| compound | space group | case | functional | remark | result |
|---|---|---|---|---|---|
| AgPt₄ | #139 | - | r2SCAN | - | unscreened plasma energy of free electrons 6.12 eV; least unscreened plasma energy over polarisations 4.87 eV; plasmonic quality −ε1/ε2 at 633 nm 0.82; sunlight absorbed by an opaque piece 25 %; daylight through a 10 nm film 20 %; width of hyperbolic range 0.00 eV |
| Pt₂NbCd | #123 | - | SevenNet-0 (machine-learned potential) | - | lowest optical phonon at the zone centre (negative if imaginary) 62.76 cm⁻¹ |
| Ni14RuIr | Amm2 | - | r²SCAN with spin–orbit coupling | - | spin magnetisation 0.73 T |
| hexagonal Ti₅Si₃ (101̄1) deposited on trigonal Si₃N₄ (101̄0) | - | - | r²SCAN+rVV10 | this method failed a lab check: work of separation | work of separation 2.96 J/m² |
| Mg14ZnFeO16 | P4/mmm | - | r²SCAN+U shifted to the HSE06 gap | - | refractive index at 589 nm (across c) 1.78; refractive index at 589 nm (along c) 1.79 |
| MoC₄O₄F₆ | #2 | - | r²SCAN+U+rVV10 | - | net magnetic moment 0.00 μB/atom |
| RuMn₃Nb₄ | #47 | - | r2SCAN | - | mean Bader basin volume (Nb) 14.0 Å³; mean Bader basin volume (Mn) 14.2 Å³; mean Bader basin volume (Ru) 18.6 Å³ |
| chalcopyrite zinc germanium phosphide(213) surface | #122 | - | r2SCAN | - | surface energy 1.00 J/m2 |
| YHS | P-6m2 | - | r2SCAN | - | field gradient Vzz (Y) 3.97 ×10²¹ V/m²; field gradient's asymmetry (Y) 0.00; field gradient Vzz (H) -0.56 ×10²¹ V/m²; field gradient's asymmetry (H) 0.00; quadrupole coupling size (H) 0.039 MHz; highest NQR line (H) 0.029 MHz |
| RbMgCl₃ (rubidium magnesium chloride) | #194 | (101̄2) face, terminated by a half-occupied layer of Cl over Mg, from the bulk band edges | HSE06 | - | surface electron affinity 1.91 eV |
| Fe₂SrCl₈ | #15 | - | r²SCAN+U+rVV10 | - | energy above hull 56 meV/atom; density 2.62 g/cm³ |
| NiRa₂PoO₆ | #166 | - | HSE06 | - | theoretical band gap 1.91 eV |
| Cd₂Rb₂Te₂S | #12 | - | r²SCAN+rVV10 | - | field gradient Vzz (Te) -13.5 ×10²¹ V/m²; field gradient's asymmetry (Te) 0.61; field gradient Vzz (S) 13.5 ×10²¹ V/m²; field gradient's asymmetry (S) 0.06; quadrupole coupling size (S) 22.6 MHz; highest NQR line (S) 11.3 MHz |
| Sr2TiBiO6 | R-3 | - | MACE-MPA-0 (machine-learned potential) | - | formation energy -2.58 eV/atom |
| BaLaMgSbO6 | F-43m | electrons | r²SCAN with spin–orbit coupling | The electrons are so heavy that they may hop rather than move in bands, which the calculation assumes | Seebeck coefficient at 600 K (doping 1e+18 per cm³) -942 μV/K; Seebeck coefficient at 600 K (doping 1e+19 per cm³) -744 μV/K; Seebeck coefficient at 600 K (doping 1e+20 per cm³) -545 μV/K; Seebeck coefficient at 600 K (doping 1e+21 per cm³) -346 μV/K |
| CrLiRb₂I₆ | #164 | - | r²SCAN0 | - | theoretical band gap 2.71 eV |